Simulation summary

Compound; Space group; Method; Remark; Result
MgAg2TiSe4; I-4; DFT-LDA; -; cell volume (16 atoms) 390.2 Å³
In6Al; C2/m; r2SCAN meta-GGA; doubtful: it relaxed to a cell whose proportions differ from the given one's by over 8%; cell volume (Z = 2) 355.1 Å³
WTa2; I4/mmm; DFT (PBE); -; "cell volume 104.2 Å³; number of formula units Z 2"
Sr2PdCuAs2; P-6m2; SCAN; -; cell volume (6 atoms) 137.3 Å³
PtNiAu2; P2/m; DFT (PBE); doubtful; "cell volume 188.8 Å³; number of atoms in the cell 12"
Ti5AlGeSi8; I4_1/a; r2SCAN meta-GGA; -; "cell volume 1739 Å³; number of formula units Z 8; volume per atom 14.49 Å³"
TaHfC2; P-3m1; revTPSS; -; cell volume (4 atoms) 49.15 Å³
Ti2Mo2GeSi; P4mm; DFT (PBEsol); -; cell volume (6 atoms) 92.38 Å³
strontium diazenide; I4/mmm; DFT (PBEsol); -; "cell volume 88.85 Å³; number of formula units Z 2"
Fe3GaB; C2/m; r2SCAN meta-GGA; -; "cell volume 220.6 Å³; number of formula units Z 4"
GeSSe; P3m1; PBE+D3(BJ); -; cell volume (Z = 1) 62.35 Å³
Ag2Cu2O2(SeO3); P21/m; r²SCAN+rVV10; -; cell volume (20 atoms) 285.4 Å³
LiCu3In2; P-6m2; DFT (PBE); -; "cell volume 226.1 Å³; number of atoms in the cell 12"
Ir3PtSn8; Pm-3m; DFT (PBEsol); -; "cell volume 257.8 Å³; number of formula units Z 1"
Ti8Ta24CuHg7; P4mm; r2SCAN meta-GGA; -; cell volume (Z = 1) 720.4 Å³
Mo2SSe3; Pmn2_1; rev-vdW-DF2; -; "cell volume 238.9 Å³; number of formula units Z 2; volume per atom 19.91 Å³"
tungsten digermanide; I4/mmm; PET-MAD-S 1.6 (machine-learned potential); -; "cell volume 90.17 Å³; number of formula units Z 2; volume per atom 15.03 Å³"
pyrite-type silicon diphosphide; Pa-3; DFT (PBEsol); -; "cell volume 185.1 Å³; number of atoms in the cell 12; volume per atom 15.43 Å³"
Cu2CoAl4; P4/mmm; MS1; -; cell volume (Z = 1) 94.96 Å³
Li2BaGeS3Se; Cm; HSE06 hybrid DFT; -; "cell volume 372.6 Å³; number of atoms in the cell 16"
layered LiVO2; R-3m; r²SCAN+U; -; cell volume (hexagonal axes, Z = 3) 107.3 Å³
V2ZnAl; P4/mmm; SevenNet-l3i5 (machine-learned potential); -; cell volume (Z = 1) 56.48 Å³
MgZrCd; P4/nmm; r2SCAN meta-GGA; -; "cell volume 130.1 Å³; number of formula units Z 2; volume per atom 21.68 Å³"
IrCu3; Pm-3m; HSE06 hybrid DFT; -; "cell volume 49.73 Å³; number of formula units Z 1"